[r2SCAN+U, with HSE06's ε∞] CrTaO4 (I4_1md): ε_s = 26; vs measured: CrTaO4 (P42/mnm): static permittivity = 9.7 (ceramic, at 4 GHz)
[SevenNet-0+D3(BJ) (machine-learned potential)] SrReF6 (R-3) (remark: doubtful: it relaxed to a cell whose proportions differ from the given one's by over 8%): lowest zone-centre optic mode frequency (negative when imaginary) = 73.75 cm⁻¹
[r2SCAN with HSE06 band edges] TiB/AlAs (001) interface (remark: this method failed its lab check): barrier height Φ_Bn = 0.70 eV, barrier height Φ_Bp = 1.29 eV
[r2SCAN with spin–orbit coupling] KTlCl4 (I4_1/a), n-type conduction: thermoelectric power (TEP) at 900 K with doping of 1e+18 per cubic centimetre = -619 uV/K, thermoelectric power (TEP) at 900 K with doping of 1e+19 per cubic centimetre = -422 uV/K, thermoelectric power (TEP) at 900 K with doping of 1e+20 per cubic centimetre = -233 uV/K, thermoelectric power (TEP) at 900 K with doping of 1e+21 per cubic centimetre = -87 uV/K
[PBEsol+SOC] cristobalite-type GeO2 (P4_12_12), Co dopant on a Ge site (CoGe), 1 of 8 replaced: total magnetization of the cell = 4.99 μ_B, maximum local spin moment = 3.048 μ_B, max. abs. orbital moment on a single atom = 0.040 μ_B
[MACE-MPA-0 (machine-learned potential)] BaSr2O3 (Immm), Immm ordered phase: volume = 19 A^3/atom
[r2SCAN+U+rVV10] CuUI6 (C2): electron occupation of the 3d subshell per copper atom = 9.8, occupied Cu 3d band centre relative to the VBM = -2.26 eV, electron occupation of the 6d subshell per uranium atom = 2.7, electron occupation of the 5f subshell per uranium atom = 2.9, occupied U 5f band centre relative to the VBM = -0.89 eV, electron occupation of the 5p subshell per iodine atom = 5.1
[SOGGA] Ti2Nb2N3 (C2/m): formation energy = -1.5 eV per atom
[r²SCAN] Mo2BeB (Amm2), (100) surface: specific surface energy = 3.6 J m⁻²
[r²SCAN] SrLa2Sn2 (P4/mbm): (ρλ)_max (worst transport axis) = 140 ×10⁻¹⁶ Ω m²
[r2SCAN+rVV10] SrGe7N10 (Pc): formation energy = -0.3 eV per atom
[r²SCAN] Sc6Ge2PSe3 (C2/m): shear modulus of elasticity = 57.4 GPa, Young's modulus E = 141 GPa, Poisson's ratio = 0.22, density = 4.62 g/cm3, bulk modulus −V(∂P/∂V) = 85.2 GPa, A^U = 0.31
[r2SCAN+rVV10] amorphous SiN:H (68 at.% Si, 9 at.% N and 23 at.% H, 2.137 g/cc) (remark: a learned potential made the glass): elastic modulus = 90.808 GPa, average atomic coordination = 3.872, average bond length = 2.249 Å, formation energy relative to the pure elements = 0.045 eV per atom, pressure = 0.168 GPa
[r2SCAN+rVV10] ordered W0.5Mo0.5S2(0001) surface (P-3m1), S-terminated, with W, S, S and Mo beneath, from the bulk band edges: valence band maximum below the vacuum level = 5.3 eV
[r2SCAN+U] Ce2Br5 (P2_1/m): elastic constant C44 = 18.3 GPa, elastic constant C55 = 15.0 GPa, elastic constant C66 = 14.6 GPa, elastic constant C15 = -3.7 GPa, elastic constant C25 = -2.6 GPa, elastic constant C35 = -8.8 GPa
[r2SCAN+rVV10] Sn3Te (P4/mmm): shear modulus of elasticity = 29.4 GPa, Young's modulus E = 74.2 GPa, Poisson's ratio = 0.26, density = 6.81 g/cm3, bulk modulus −V(∂P/∂V) = 51.8 GPa, A^U = 2.9
[r2SCAN+rVV10 with HSE06 band edges] cubic RuSi (100) on top of tetragonal Ca4As2O (001): band offset VBM(RuSi) − VBM(Ca4As2O) = 0.387 eV, band offset CBM(RuSi) − CBM(Ca4As2O) = -0.776 eV
[r2SCAN+rVV10] orthorhombic GeSe (100)/fluorite CaF2 (111) junction: work of separation W_sep = 0.279 J m⁻², minimum interfacial distance = 2.82 Å, interface dipole = 0.0791 eV
[r²SCAN] RbBO2 (R-3c): Rb-site V_zz = -1.22 ×10²¹ V/m², EFG asymmetry (Rb) = 0.99, absolute value of eQV_zz/h at the rubidium nucleus = 3.93 MHz, max. NQR freq. (Rb) = 2.26 MHz, B-site V_zz = 2.44 ×10²¹ V/m², EFG asymmetry (B) = 0.77
[HSE06] DyCu6O8Cl (Fm-3m) (remark: 4f levels left out): theoretical bandgap energy = 0.0 eV
[LDA] ZrCu2Ge2 (I4/mmm): near-Fermi-level density of states (DOS, window half-width ≈ 0.2 eV) = 0.326 states/eV per atom
[r²SCAN] Mn2Co2NiRhAl2 (P-4m2): volume = 12 A^3/atom
[r2SCAN+rVV10 with HSE06 band edges] Pb(111) on Si3N4(10−10) (β-silicon nitride structure): barrier height Φ_Bn = 3.64 eV
[r2SCAN+rVV10] RbBaAlTe3 (Cmcm): absolute value of eQV_zz/h at the barium nucleus = 35.8 MHz, max. NQR freq. (Ba) = 20.5 MHz, Al-site V_zz = -2.92 ×10²¹ V/m², EFG asymmetry (Al) = 0.37, absolute value of eQV_zz/h at the aluminum nucleus = 10.4 MHz, max. NQR freq. (Al) = 3.03 MHz
[HSE06] CaEu3V4O12 (Pm): theoretical bandgap energy = 0.0 eV
[HISS] TaRh2B4 (Immm), uniaxial [001] strain of -0.75%: theoretical bandgap energy = 0.0 eV
[r2SCAN+rVV10] Ba2Zn2P3 (C2/m): formation energy = -0.9 eV per atom
[HSE06] CoCl2·2H2O (C2/m): high-frequency dielectric constant = 2.84, real part of the refractive index = 1.68, birefringence = 0.094, sub-gap reflectivity R = 0.065, electronic contribution to the polarizability = 9.65 Å³ per formula unit; vs measured: refractive index = 1.62
[PET-OMat-S+D3(BJ) (machine-learned potential)] CS2 (P4_2/mnm): volume = 27 A^3/atom
[r²SCAN] MgNpO4 (Cmmm): electron density-of-states effective mass = 6.5 m₀, conduction band effective density of states N_c at 300 K = 4.1e+20 cm⁻³, energy difference from the first conduction band to the next with the same spin = 0.05 eV, hole effective mass = 25 m₀, effective hole mass for density of states calculations = 17 m₀, effective DOS N_v (T = 300 K) = 1.8e+21 cm⁻³
[r²SCAN] wurtzite AlN (P6_3mc), B–C defect pair (BAl–CN) (remark: B_Al–C_N(+5) has rearranged away from the named sites; B_Al–C_N(+5) may not be converged): metastable (5+/4+) level relative to the valence band maximum = 0.06 eV
[r²SCAN] La3Ni8In (R3m): partial DOS of La 5d states at E_F per eV and La atom = 0.43, partial DOS of La 4f states at E_F per eV and La atom = 0.059, partial DOS of Ni 3d states at E_F per eV and Ni atom = 0.51, partial DOS of In 5s states at E_F per eV and In atom = 0.033, partial DOS of In 5p states at E_F per eV and In atom = 0.51